When tetragonal Sc₂MnIr₅B₂ (space group P4/mbm, tetragonal) is calculated with r2SCAN meta-GGA, the resistivity–mean free path product along the worst axis is 60.0 ×10⁻¹⁶ Ω m². When orthorhombic Th₂CoB₁₀ (space group Pbam, orthorhombic) is calculated with r2SCAN meta-GGA, the resistivity–mean free path product along the worst axis is 37.3 ×10⁻¹⁶ Ω m². We ran r2SCAN meta-GGA on monoclinic Y₃Pt₄Si₂ (space group C2/m, monoclinic) and found that its resistivity–mean free path product along the worst axis is 27.6 ×10⁻¹⁶ Ω m². We ran r2SCAN meta-GGA on monoclinic Ti₆C₃O₂N (space group C2/m, monoclinic) and found that its resistivity–mean free path product along the worst axis is 22.3 ×10⁻¹⁶ Ω m². When tetragonal Y₂Pd₄AlSi₃ (space group P-4m2, tetragonal) is calculated with r2SCAN meta-GGA, the resistivity–mean free path product along the worst axis is 20.7 ×10⁻¹⁶ Ω m². We ran r2SCAN meta-GGA on Sc3Zr13 (space group Amm2) and found that its resistivity–mean free path product along the worst axis is 13.2 ×10⁻¹⁶ Ω m². When tetragonal Sr₂Pt₄ZnAs₃ (space group P-4m2, tetragonal) is calculated with r2SCAN meta-GGA, the resistivity–mean free path product along the worst axis is 29.0 ×10⁻¹⁶ Ω m². When tetragonal Ru₅Ga₄Ge (space group P4/mmm, tetragonal) is calculated with r2SCAN meta-GGA, the resistivity–mean free path product along the worst axis is 9.42 ×10⁻¹⁶ Ω m². When tetragonal YPtB₄ (space group I4/mmm, tetragonal) is calculated with r2SCAN meta-GGA, the resistivity–mean free path product along the worst axis is 34.7 ×10⁻¹⁶ Ω m². When orthorhombic YPd₂Ga (space group Pnma, orthorhombic) is calculated with r2SCAN meta-GGA, the resistivity–mean free path product along the worst axis is 22.8 ×10⁻¹⁶ Ω m². When tetragonal Hf₂Ga₅ (space group P4/mbm, tetragonal) is calculated with r2SCAN meta-GGA, the resistivity–mean free path product along the worst axis is 25.5 ×10⁻¹⁶ Ω m². When orthorhombic Tb₂Ni₃Si₅ (space group Ibam, orthorhombic) is calculated with r2SCAN meta-GGA, the resistivity–mean free path product along the worst axis is 38.2 ×10⁻¹⁶ Ω m². When CaRuCu (space group Imma) is calculated with r2SCAN meta-GGA, the resistivity–mean free path product along the worst axis is 32.3 ×10⁻¹⁶ Ω m². When monoclinic Nb₂Fe₃Pt₄ (space group C2/m, monoclinic) is calculated with r2SCAN meta-GGA, the resistivity–mean free path product along the worst axis is 20.9 ×10⁻¹⁶ Ω m² and the transport spin polarization Pt is -4 %. We ran r2SCAN meta-GGA on rhombohedral PdCu₆ (space group R-3m, rhombohedral) and found that its resistivity–mean free path product along the worst axis is 9.66 ×10⁻¹⁶ Ω m². We ran r2SCAN meta-GGA on orthorhombic Ru₅Ir₃ (space group Pmm2, orthorhombic) and found that its resistivity–mean free path product along the worst axis is 6.90 ×10⁻¹⁶ Ω m². We ran r2SCAN meta-GGA on tetragonal YRu₂Ga₂ (space group I4/mmm, tetragonal) and found that its resistivity–mean free path product along the worst axis is 67.0 ×10⁻¹⁶ Ω m² and its transport spin polarization Pt is 9 %. When monoclinic Ag₁₂Zn₂Ga₅ (space group C2/m, monoclinic) is calculated with r2SCAN meta-GGA, the resistivity–mean free path product along the worst axis is 14.3 ×10⁻¹⁶ Ω m². When rhombohedral Sc₄Ni₂Pd (space group R-3m, rhombohedral) is calculated with r2SCAN meta-GGA, the resistivity–mean free path product along the worst axis is 13.6 ×10⁻¹⁶ Ω m² and the transport spin polarization Pt is 10 %. We ran r2SCAN meta-GGA on tetragonal HfCuSi₂ (space group P4/nmm, tetragonal) and found that its resistivity–mean free path product along the worst axis is 21.2 ×10⁻¹⁶ Ω m². When tetragonal Sc₂RuPdC (space group P4/mmm, tetragonal) is calculated with r2SCAN meta-GGA, the resistivity–mean free path product along the worst axis is 16.1 ×10⁻¹⁶ Ω m². We ran r2SCAN meta-GGA on tetragonal Mn₃Al₅ (space group I4/mmm, tetragonal) and found that its resistivity–mean free path product along the worst axis is 21.0 ×10⁻¹⁶ Ω m² and its transport spin polarization Pt is -26 %. When hexagonal TiAg₂ (space group P6/mmm, hexagonal) is calculated with r2SCAN meta-GGA, the resistivity–mean free path product along the worst axis is 12.2 ×10⁻¹⁶ Ω m². When Ba2Pt6SbP (space group C2/m) is calculated with r2SCAN meta-GGA, the resistivity–mean free path product along the worst axis is 25.0 ×10⁻¹⁶ Ω m². When tetragonal SrRh₂SiAs (space group I4mm, tetragonal) is calculated with r2SCAN meta-GGA, the resistivity–mean free path product along the worst axis is 19.0 ×10⁻¹⁶ Ω m². We ran r2SCAN meta-GGA on tetragonal BaRhIn₅ (space group P4/mmm, tetragonal) and found that its resistivity–mean free path product along the worst axis is 28.2 ×10⁻¹⁶ Ω m². When tetragonal Sr₂Cu₄Zn₃Ga (space group P-4m2, tetragonal) is calculated with r2SCAN meta-GGA, the resistivity–mean free path product along the worst axis is 24.2 ×10⁻¹⁶ Ω m². When monoclinic Ba₂In₂Sn₃ (space group C2/m, monoclinic) is calculated with r2SCAN meta-GGA, the resistivity–mean free path product along the worst axis is 45.2 ×10⁻¹⁶ Ω m². We ran r2SCAN meta-GGA on rhombohedral LaPt₃ (space group R-3m, rhombohedral) and found that its resistivity–mean free path product along the worst axis is 28.7 ×10⁻¹⁶ Ω m². We ran r2SCAN meta-GGA on Nb14MoPt (space group P4/mmm) and found that its resistivity–mean free path product along the worst axis is 7.71 ×10⁻¹⁶ Ω m². We ran r2SCAN meta-GGA on rhombohedral Ca₂Ni₁₅Zn₂ (space group R-3m, rhombohedral) and found that its resistivity–mean free path product along the worst axis is 14.8 ×10⁻¹⁶ Ω m² and its transport spin polarization Pt is 56 %. We ran r2SCAN meta-GGA on Y5Rh4Pt (space group P4/mmm) and found that its resistivity–mean free path product along the worst axis is 18.3 ×10⁻¹⁶ Ω m².